Calculated properties

At the HSE06 + SOC level, holes in Bi2GeO5 [C2/c] (remark: The holes are so heavy that they may hop rather than move in bands, which the calculation assumes) shows a Seebeck coefficient (1e+18 cm⁻³ doping, 300 K) of 750 μV K⁻¹, a Seebeck coefficient (1e+19 cm⁻³ doping, 300 K) of 552 μV K⁻¹, a Seebeck coefficient (1e+20 cm⁻³ doping, 300 K) of 354 μV K⁻¹ and a Seebeck coefficient (1e+21 cm⁻³ doping, 300 K) of 157 μV K⁻¹.

At the HSE06 + SOC level, electrons in KNaThF6 [P-3] shows a Seebeck coefficient (1e+18 cm⁻³ doping, 300 K) of -492 μV K⁻¹, a Seebeck coefficient (1e+19 cm⁻³ doping, 300 K) of -298 μV K⁻¹, a Seebeck coefficient (1e+20 cm⁻³ doping, 300 K) of -136 μV K⁻¹ and a Seebeck coefficient (1e+21 cm⁻³ doping, 300 K) of -57 μV K⁻¹.

At the r²SCAN + SOC level, electrons in the conduction band of monoclinic InSb2S4F [C2/m] shows a Seebeck coefficient (1e+18 cm⁻³ doping, 300 K) of -428 μV K⁻¹, a Seebeck coefficient (1e+19 cm⁻³ doping, 300 K) of -237 μV K⁻¹, a Seebeck coefficient (1e+20 cm⁻³ doping, 300 K) of -83 μV K⁻¹ and a Seebeck coefficient (1e+21 cm⁻³ doping, 300 K) of -33 μV K⁻¹.

According to HSE06 + SOC, holes in InAlN2 [Pmc21] has a Seebeck coefficient (1e+18 cm⁻³ doping, 300 K) of 558 μV K⁻¹, a Seebeck coefficient (1e+19 cm⁻³ doping, 300 K) of 361 μV K⁻¹, a Seebeck coefficient (1e+20 cm⁻³ doping, 300 K) of 176 μV K⁻¹ and a Seebeck coefficient (1e+21 cm⁻³ doping, 300 K) of 54 μV K⁻¹.

According to r²SCAN + SOC, holes in the valence band of cubic sodium hexafluoroantimonate (NaSbF6) [Fm-3m] (remark: The holes are so heavy that they may hop rather than move in bands, which the calculation assumes) has a Seebeck coefficient (1e+18 cm⁻³ doping, 300 K) of 842 μV K⁻¹, a Seebeck coefficient (1e+19 cm⁻³ doping, 300 K) of 644 μV K⁻¹, a Seebeck coefficient (1e+20 cm⁻³ doping, 300 K) of 445 μV K⁻¹ and a Seebeck coefficient (1e+21 cm⁻³ doping, 300 K) of 246 μV K⁻¹.

According to HSE06 + SOC, electrons in the conduction band of fluorite thorium dioxide has a Seebeck coefficient (1e+18 cm⁻³ doping, 300 K) of -771 μV K⁻¹, a Seebeck coefficient (1e+19 cm⁻³ doping, 300 K) of -573 μV K⁻¹, a Seebeck coefficient (1e+20 cm⁻³ doping, 300 K) of -376 μV K⁻¹ and a Seebeck coefficient (1e+21 cm⁻³ doping, 300 K) of -188 μV K⁻¹.

According to HSE06 + SOC, holes in the valence band of cubic barium indium niobate (Ba2InNbO6) [Fm-3m] has a Seebeck coefficient (1e+18 cm⁻³ doping, 300 K) of 743 μV K⁻¹, a Seebeck coefficient (1e+19 cm⁻³ doping, 300 K) of 545 μV K⁻¹, a Seebeck coefficient (1e+20 cm⁻³ doping, 300 K) of 348 μV K⁻¹ and a Seebeck coefficient (1e+21 cm⁻³ doping, 300 K) of 164 μV K⁻¹.

According to HSE06 + SOC, holes in AgP3S6 [P2/c] has a Seebeck coefficient (1e+18 cm⁻³ doping, 300 K) of 628 μV K⁻¹, a Seebeck coefficient (1e+19 cm⁻³ doping, 300 K) of 431 μV K⁻¹, a Seebeck coefficient (1e+20 cm⁻³ doping, 300 K) of 246 μV K⁻¹ and a Seebeck coefficient (1e+21 cm⁻³ doping, 300 K) of 95 μV K⁻¹.

According to r²SCAN + SOC, holes in Th2O(PO4)2 [Cmce] has a Seebeck coefficient (1e+18 cm⁻³ doping, 300 K) of 629 μV K⁻¹, a Seebeck coefficient (1e+19 cm⁻³ doping, 300 K) of 432 μV K⁻¹, a Seebeck coefficient (1e+20 cm⁻³ doping, 300 K) of 240 μV K⁻¹ and a Seebeck coefficient (1e+21 cm⁻³ doping, 300 K) of 92 μV K⁻¹.

According to r²SCAN + SOC, holes in the valence band of monoclinic Ba2Cu2HfS5 [C2/m] (remark: The undoped crystal's own electrons and holes change the coefficient by 10 μV/K or more up to 10¹⁹ per cm³ at 600 K and up to 10²⁰ at 900 K, and the second set's often at heavier doping and lower temperature too. Those values, of which some even have their sign reversed, hang on the gap, and on giving electrons and holes the same relaxation time. r2SCAN usually makes a gap too narrow. HSE06 gives these bands a gap of 1.07 eV) has a Seebeck coefficient (1e+18 cm⁻³ doping, 300 K) of 472 μV K⁻¹, a Seebeck coefficient (1e+19 cm⁻³ doping, 300 K) of 278 μV K⁻¹, a Seebeck coefficient (1e+20 cm⁻³ doping, 300 K) of 116 μV K⁻¹ and a Seebeck coefficient (1e+21 cm⁻³ doping, 300 K) of 61 μV K⁻¹.

According to HSE06 + SOC, electrons in C6H6CuN5 [Pmmn] has a Seebeck coefficient (1e+18 cm⁻³ doping, 300 K) of -637 μV K⁻¹, a Seebeck coefficient (1e+19 cm⁻³ doping, 300 K) of -439 μV K⁻¹, a Seebeck coefficient (1e+20 cm⁻³ doping, 300 K) of -246 μV K⁻¹ and a Seebeck coefficient (1e+21 cm⁻³ doping, 300 K) of -86 μV K⁻¹.

At the HSE06 + SOC level, electrons in the conduction band of tetragonal Na4OBr2 [I4/mmm] shows a Seebeck coefficient (1e+18 cm⁻³ doping, 300 K) of -354 μV K⁻¹, a Seebeck coefficient (1e+19 cm⁻³ doping, 300 K) of -169 μV K⁻¹ and a Seebeck coefficient (1e+20 cm⁻³ doping, 300 K) of -48 μV K⁻¹.